DFT results

- KPb2Cl5 (space group P21/c): vdW-DF3-opt2 (remark: it relaxed far from the starting structure) bulk elastic modulus 28 GPa
- Co5Ni6Pt intermetallic (space group Cmmm, #65): r²SCAN bulk elastic modulus 222 GPa
- Ba2Sr2MnFeTa2O12 (space group C2/m, #12): r²SCAN bulk elastic modulus 161 GPa
- PtSnO (platinum tin oxide) (space group Pca2_1, #29): MACE-MPA-0 (machine-learned potential) bulk elastic modulus 122 GPa